Calculated properties

With DFT (r2SCAN), we obtain for NpAuGa in P6_3/mmc, hexagonal a states at Fermi level with spin-orbit coupling of 0.73 per eV per atom. With DFT (r2SCAN), we obtain for Hf2AgIn in P4/mmm, tetragonal a states at Fermi level with spin-orbit coupling of 0.72 per eV per atom.